Within r²SCAN, tetragonal intermetallic Sr3Cd2 (P4/mbm) is found to have a total magnetic moment of 0.00 μB per formula unit. Within rev-vdW-DF2, monoclinic chromium molybdenum arsenide Cr3MoAs4 (P2/m) (remark: another spin order may be lower) is found to have a net moment of 7.04 μB/formula unit. Within TPSS, Na2Mn2AsSb (P4mm) is found to have a total spin moment of 0.00 μB/formula unit. tetragonal intermetallic LuCoGa5 (P4/mmm) was studied in r²SCAN, where its total magnetic moment equals 0.00 μB/formula unit. Within r²SCAN, tetragonal intermetallic Ti4Mn3Pd (P4/mmm) (remark: doubtful; another spin order may be lower) is found to have a net moment of 1.27 μB/formula unit. monoclinic calcium cobalt oxide CaCo4O8 (C2/m) was studied in r²SCAN+U, where its magnetic moment per formula unit equals 0.00 μB. tetragonal NiRuSbO6 (P4_2nm) was studied in r²SCAN+U, where its net moment equals 1.0 μB/formula unit. monoclinic manganese niobium sulfide MnNbS4 (C2/m) was studied in r²SCAN+rVV10, where its total spin moment per formula unit equals 3.79 μB. Dy2MgCo2 (Immm) was studied in r²SCAN (remark: 4f moments left out), where its magnetic moment per formula unit equals 0.00 μB. Mg2OsRuO8 (P2) was studied in r²SCAN+SOC (remark: doubtful; another spin order may be lower), where its total spin moment equals 1.99 μB per formula unit. Within AM05, MnIn (P4/mmm) (remark: other calculations of this phase find no net moment) is found to have a magnetic moment per formula unit of 2.95 μB. Within r²SCANh, hexagonal Cs3In5Si4O14 (P-6m2) is found to have a total magnetic moment of 0.00 μB/formula unit. Within r²SCAN+rVV10, orthorhombic barium strontium lead telluride Ba2SrPbTe4 (Pmma) is found to have a magnetic moment of 0.00 μB/formula unit. Within WC, monoclinic RbCrTeS (Cm) (remark: another spin order may be lower) is found to have a net magnetic moment of 3.0 μB per formula unit. monoclinic barium cobalt technetium oxide Ba3CoTc2O9 (C2/m) was studied in r²SCAN+U, where its total magnetic moment equals 0.00 μB per formula unit. orthorhombic rubidium palladium thallium arsenide RbPdTlAs2 (Cmcm) was studied in r²SCAN+rVV10, where its magnetic moment per formula unit equals 0.00 μB. Within r²SCAN, cubic magnesium copper arsenide MgCuAs (F-43m) is found to have a magnetic moment of 0.00 μB per formula unit. trigonal intermetallic Mn2Co3Sn (P-3m1) was studied in WC (remark: another spin order may be lower), where its total spin moment per formula unit equals 9.06 μB. Within r²SCAN, orthorhombic rubidium gold oxide RbAuO2 (Cmcm) is found to have a magnetic moment of 0.00 μB/formula unit. orthorhombic hafnium zinc nitride Hf2ZnN (Cmcm) was studied in r²SCAN, where its total spin moment equals 0.00 μB per formula unit. Within r²SCAN, Na5(CN2)3 (Im-3m) is found to have a total spin moment of 1.00 μB/formula unit. orthorhombic lithium iodide LiI (Cmcm) was studied in r²SCAN+rVV10, where its total spin moment per formula unit equals 0.00 μB. monoclinic intermetallic CoAu3In2 (Cm) was studied in LDA (remark: another spin order may be lower), where its net moment equals 1.32 μB/formula unit. Within r²SCAN+rVV10, monoclinic rhodium vanadium sulfide RhVS3 (P2_1/m) is found to have a total magnetic moment of 0.00 μB/formula unit.